| formula | space group | case | observed | functional | result |
|---|---|---|---|---|---|
| ClO4Sr2V | Pbcm | for T = 600 K | - | r²SCAN | heat-carrier mean free path (median) 4.4 nm; thermal-conductivity-weighted median phonon group velocity 2.2 km/s; median heat-carrier lifetime 2.1 ps |
| F7Rb3U | Cm | - | - | r2SCAN+U | hull distance 16 meV per atom; ρ 4.38 g/cm3 |
| CGe3NbSi3 | Pmm2 | - | - | GFN1-xTB (tight binding) | lowest optical phonon frequency at Γ (imaginary shown as negative) 68.23 cm^-1 |
| Cl2NbS2 | C2/m | at the r2SCAN+rVV10 geometry | band gap = 1.89 eV (single crystal, 298 K, indirect, optical absorption) | evGW0 | computed energy gap 3.03 eV |
| BaMn2O8 | Fddd | - | - | r²SCAN | unsigned quadrupole coupling constant (QCC) of Mn 75.2 MHz; position of the highest-frequency peak in the manganese NQR spectrum 22.4 MHz |
| O12P3Ti2 | R-3c | - | - | r²SCAN | ωp 0.81 eV; Fermi velocity vF (rms) 0.89 ×10⁵ m/s; electrical resistivity times electron MFP 75.1 ×10⁻¹⁶ Ω m²; lowest plasma frequency ωp 0.76 eV; maximum plasma energy ħω_p 0.89 eV; product of bulk resistivity and mean free path (ρ0λ) along the optimal axis 61.9 ×10⁻¹⁶ Ω m² |
| barium molybdate | C2/m | - | BaMoO4 (I41/a): formation enthalpy = -370 kcal/mol, or -2.67 eV/atom (298 K) | r²SCAN | E_form -2.70 eV/atom |
| Mg3Rh2 | P4/mbm | - | - | r²SCAN | R(450 nm) 46 %; R(550 nm) 50 %; R(633 nm) 57 %; R(650 nm) 57 % |